DFT results

formula, space group, theory, remark, result
LaCoAuGe2, I-4m2, r2SCAN, -, log moment slope with log volume 0.55; hydrostatic bulk modulus 103 GPa
NbMnP, Pnma, r2SCAN, -, log moment slope with log volume 2.12; hydrostatic bulk modulus 181 GPa
Y2FeNi3P4, P-4m2, r2SCAN, -, log moment slope with log volume 2.02; hydrostatic bulk modulus 142 GPa
Sr2CrMoO6, P21/c, r2SCAN+U, -, log moment slope with log volume 0.42; hydrostatic bulk modulus 178 GPa
Ni4PtCu4, I4/mmm, r2SCAN, -, log moment slope with log volume 4.92; hydrostatic bulk modulus 189 GPa
CeZnIn, P63/mmc, r2SCAN, -, log moment slope with log volume -0.11; hydrostatic bulk modulus 52.9 GPa
CaMnC, P4/nmm, r2SCAN+rVV10, -, log moment slope with log volume 0.45; hydrostatic bulk modulus 68.4 GPa
Th3Co3Sb4, I-43d, r2SCAN, -, log moment slope with log volume 3.16; hydrostatic bulk modulus 95.2 GPa
GdRu2P2, I4/mmm, r2SCAN, -, log moment slope with log volume -0.01; hydrostatic bulk modulus 154 GPa
VFeNi2, P4/mmm, r2SCAN, -, log moment slope with log volume 1.77
ZrMnSi2, Pbam, r2SCAN, -, log moment slope with log volume 2.20; hydrostatic bulk modulus 135 GPa
Sr8Rh3IrO16, I-4, r2SCAN, -, log moment slope with log volume 0.11
Ti2FePdPt2Al2, P-4m2, r2SCAN, -, log moment slope with log volume 1.48; hydrostatic bulk modulus 185 GPa
La2Co2Te, P63/mmc, r2SCAN, -, log moment slope with log volume 1.27; hydrostatic bulk modulus 67.8 GPa
Mn6Ni16As7, Fm-3m, r2SCAN, -, log moment slope with log volume 0.31; hydrostatic bulk modulus 171 GPa
TiMnAl2, P4/mmm, r2SCAN, -, log moment slope with log volume 1.48; hydrostatic bulk modulus 97.0 GPa
LaCoNi, Imma, r2SCAN, -, log moment slope with log volume 1.47; hydrostatic bulk modulus 83.2 GPa
Ce3Au2Sb3, P63/mmc, r2SCAN+rVV10, -, log moment slope with log volume 0.19; hydrostatic bulk modulus 67.2 GPa
BaMn3(P2O7)2, P21/c, r2SCAN+U, -, log moment slope with log volume 0.03; hydrostatic bulk modulus 83.1 GPa
Y2CoRhGa4, Amm2, r2SCAN, -, log moment slope with log volume 2.33; hydrostatic bulk modulus 92.6 GPa
Co4B3, C2/c, r2SCAN, -, log moment slope with log volume 1.69; hydrostatic bulk modulus 260 GPa
Ta6MnFe5, Immm, r2SCAN, -, log moment slope with log volume 2.75; hydrostatic bulk modulus 219 GPa
Mn2Al5, P63/mmc, r2SCAN, -, log moment slope with log volume 1.47; hydrostatic bulk modulus 103 GPa
6H-perovskite Ba3BiRu2O9, -, r2SCAN, -, log moment slope with log volume 0.08; hydrostatic bulk modulus 120 GPa
Zr3Cr2Ga6, Pmmn, r2SCAN, -, log moment slope with log volume 1.02; hydrostatic bulk modulus 107 GPa
AgCuMnF6, P42nm, r2SCAN+U, -, log moment slope with log volume -0.14; hydrostatic bulk modulus 98.6 GPa
Ba8BiP4, C2/m, r2SCAN+rVV10, -, log moment slope with log volume -1.05; hydrostatic bulk modulus 17.0 GPa
La5Ag4Sn, P4/mmm, r2SCAN, -, log moment slope with log volume 0.13; hydrostatic bulk modulus 54.1 GPa
RhPd2Pt5, Fmmm, r2SCAN, -, log moment slope with log volume 3.03; hydrostatic bulk modulus 237 GPa
DyRh3B, Pm-3m, r2SCAN, 4f moments left out, log moment slope with log volume 6.71; hydrostatic bulk modulus 198 GPa
Co8Zn, I4/mmm, r2SCAN, -, log moment slope with log volume 0.37; hydrostatic bulk modulus 199 GPa
Ba6Rh2As, C2/m, r2SCAN+rVV10, -, log moment slope with log volume -1.80; hydrostatic bulk modulus 25.6 GPa